ErCr4Al8 [#139] by r2SCAN => C11 237 GPa, C12 29.8 GPa, C13 41.6 GPa, C33 190 GPa, C44 88.4 GPa, C66 75.2 GPa
zirconium ditelluride [#227] by r2SCAN => mass per unit volume 5.906 g/cm³, avg. NN distance rNN 2.918 Å, unit cell dimension a 11.59 Å, average distance from the Zr site to its 6 nearest neighbors 2.918 Å; vs experiment: ZrTe2 (P-3m1): density = 6.38 g/cm³
vanadium dioxide(R), at the lattice parameters of CrO2 by r2SCAN => net magnetic moment μ 0.33 μ_B/atom
YBi2O4Cl [#123], electron carriers by r2SCAN + spin-orbit coupling => thermopower S with 1e+18 carriers/cm³ at 600 K -442 μV K⁻¹, thermopower S with 1e+19 carriers/cm³ at 600 K -249 μV K⁻¹, thermopower S with 1e+20 carriers/cm³ at 600 K -92 μV K⁻¹
Hf6BP2 [#189] by r2SCAN => lightness in the CIE L*a*b* color space 80, a* 0.00, CIE 1976 b* coordinate 2, chroma C* 2
defect chalcopyrite zinc thiogallate by r2SCAN => bulk modulus B 51 GPa
TiMo(PO4)3 [#161], gap: HSE06, wavelength: 633, pitch: 285, height: 316 by an index that was given by hand (remark: with an index that was given by hand) => flat-lens zone efficiency at λ = 633 nm 21.2 %, thin-film refractive index (n) at λ = 633 nm 1.92, thin-film extinction coefficient (k) at λ = 633 nm 0.00
Ni3Si [Pm-3m] by r2SCAN => net magnetic moment μ 0.00 μ_B/atom
C10H11BrO [#4] by HSE06 => theoretical band gap Eg 5.27 eV
Ti2Fe3Co2 [#8] by PBEsol (remark: doubtful) => net magnetic moment μ 1.09 μ_B/atom
CsCuS4 [#19] by r2SCAN+rVV10 => ⟨q_Bader⟩(Cs) 0.82 e, ⟨q_Bader⟩(Cu) 0.51 e, ⟨q_Bader⟩(S) -0.33 e
K3AsO3S [#161] by r2SCAN => absolute value of eQV_zz/h at the arsenic nucleus 38.9 MHz, highest-frequency As NQR line 19.5 MHz, electric field gradient (EFG) Vzz at oxygen nuclei 12.6 ×10²¹ V/m², quadrupole asymmetry parameter for oxygen 0.05, absolute value of eQV_zz/h at the oxygen nucleus 7.82 MHz, highest-frequency O NQR line 2.34 MHz
lutetium oxyfluoride [#62] by PET-OMAD-S (machine-learned potential) (remark: doubtful: it relaxed to a cell whose proportions differ from the given one's by over 8%) => volume 12.9 Å^3/atom
Sr12Pd6In [Im-3] by r2SCAN => Sr 4d partial density of states at the Fermi level per eV per Sr atom 0.47, Pd 4d partial density of states at the Fermi level per eV per Pd atom 0.082, In 5s partial density of states at the Fermi level per eV per In atom 0.009, In 5p partial density of states at the Fermi level per eV per In atom 1.02
rhombohedral antimony tritelluride by M06-SX => theoretical band gap Eg 0.53 eV; vs experiment: band gap = 0.3 eV (tetradymite, 298 K)
SrIrPtAl5 [#44] by r2SCAN => distance between the nearest iridium and aluminum atoms 2.36 Å, distance between the nearest platinum and aluminum atoms 2.38 Å, distance between the nearest strontium and platinum atoms 3.36 Å
TlCu6O8I [Fm-3m] by r2SCAN => reflectance at a wavelength of 450 nm 26 %, reflectance at a wavelength of 550 nm 34 %, reflectance at a wavelength of 633 nm 31 %, reflectance at a wavelength of 650 nm 31 %
K3CuCl5 [#72] by HSE06 => theoretical band gap Eg 2.25 eV
AlSi3 [#194] by r2SCAN => volume 21.5 Å^3/atom
Fe6Ti4O15 [#2] by r2SCAN+U => bulk modulus B 189 GPa
Mg4PdPt3 [R-3m] by r2SCAN => Pd 4d partial density of states at the Fermi level per eV per Pd atom 0.31, Pt 5d partial density of states at the Fermi level per eV per Pt atom 0.30
Sr4Ti3O10 [I4/mmm] by HSE06 => net magnetic moment μ 0.00 μ_B/atom
ScWMoO6 [#163] by r2SCAN+U => electric field gradient (EFG) Vzz at molybdenum nuclei 1.12 ×10²¹ V/m², quadrupole asymmetry parameter for molybdenum 0.00, absolute value of eQV_zz/h at the molybdenum nucleus 0.595 MHz, highest-frequency Mo NQR line 0.178 MHz, electric field gradient (EFG) Vzz at oxygen nuclei 4.00 ×10²¹ V/m², quadrupole asymmetry parameter for oxygen 0.65
Cu2InGaO4 [#164], Mg_Cu defect, growth conditions most conducive to defect formation by r2SCAN with HSE06 band edges => charge-state +1 formation energy (EF at the VB maximum) 1.28 eV, charge-state 0 formation energy (EF at the VB maximum) 3.07 eV